First-principles data

Q: What does HSE06 hybrid DFT give for Mn3GaC (Pm-3m, #221)?
A: The unit cell volume is 71.65 Å³ and the number of atoms in the cell is 5.

Q: What does r2SCAN meta-GGA give for HfNi2Si3 (I4/mmm)?
A: The cell volume V is 330.0 Å³, the number of atoms in the cell is 24 and the volume per atom is 13.75 Å³.

Q: What does BEEF-vdW give for RuIrCo (P3m1, #156)?
A: The cell volume V is 80.30 Å³ and the number of atoms in the cell is 6.

Task: estimate the r2SCAN meta-GGA result for Y2Rh5InB2 (P4/mbm).
Answer: unit cell volume (Z = 2) 295.8 Å³ and volume per atom 14.79 Å³

Task: estimate the r2SCAN meta-GGA result for BaS2 (Immm).
Answer: unit cell volume 183.7 Å³, number of atoms in the cell 6 and volume per atom 30.61 Å³

Q: What does r2SCAN meta-GGA give for La3ScAg4 (P4/mmm, #123)?
A: The unit cell volume is 204.2 Å³ and the number of atoms in the cell is 8.

Task: estimate the r2SCAN meta-GGA result for Ru4Co3 (I4/mmm, #139).
Answer: volume of the unit cell 176.2 Å³ and number of formula units Z 2

Q: What does DFT (PBEsol) give for Be2Ge2P3Bi (C2, #5)?
A: The unit cell volume (Z = 2) is 310.4 Å³.

Task: estimate the MACE-MPA-0 (machine-learned potential) result for NaNbS2 (P63/mmc, #194).
Answer: volume of the unit cell 146.7 Å³, number of formula units Z 2 and volume per atom 18.33 Å³

Q: What does r2SCAN meta-GGA give for LiCl (P63mc) (remark: doubtful)?
A: The conventional cell volume (4 atoms) is 81.04 Å³ and the volume per atom is 20.26 Å³.

Task: estimate the r2SCAN+D3(BJ)-ATM result for InGa3N4 (Pm).
Answer: conventional cell volume 98.22 Å³ and number of formula units Z 1

Q: What does r2SCAN+U give for Cu3Mg2TaO6 (P63/mcm, #193)?
A: The cell volume V is 283.4 Å³, the number of atoms in the cell is 24 and the volume per atom is 11.81 Å³.

Task: estimate the r2SCAN meta-GGA result for MgPdPtCu (Pmmm, #47).
Answer: conventional cell volume 57.16 Å³ and number of atoms in the cell 4

Q: What does DFT (PBEsol) give for Ba2SrMn2O8 (R-3m, #166)?
A: The cell volume (hexagonal axes, Z = 3) is 572.7 Å³ and the volume per atom is 14.68 Å³.

Task: estimate the r2SCAN meta-GGA result for Rh3Pt3Zn2 (Pmmm, #47).
Answer: unit-cell volume (Z = 1) 113.8 Å³ and volume per atom 14.22 Å³

Q: What does SevenNet-l3i5 (machine-learned potential) give for Al5As2Sb3 (I-4m2, #119)?
A: The cell volume V is 556.4 Å³ and the number of formula units Z is 2.